crystal  case  method  remark  site energy w.r.t. the main interface site (substitutional, bulk-like Si) [eV]  energy change on moving the solute from the main interface site to a substitutional site in the 6th Si atomic layer [eV]  substitutional impurity energy in the third atomic plane of silicon, referenced to the principal interface site [eV]  site energy w.r.t. the main interface site (substitutional, 1st Si atomic layer) [eV]  energy change on moving the impurity from the main interface site to the Ge site in the first atomic layer of Si<sub>0.5</sub>Ge<sub>0.5</sub> [eV]  site energy when replacing germanium in the second atomic layer of Si<sub>0.5</sub>Ge<sub>0.5</sub>, with the main interface site taken as zero [eV]
Si<sub>0.5</sub>Ge<sub>0.5</sub> on (001) Si with Bi substitution for either Ge or Si at the interface  impurity sheet density 1.69×10¹⁴ cm⁻²  r2SCAN  the alloy is an ordered stand-in  0.01  0.01  0.00  0.01  0.02  0.00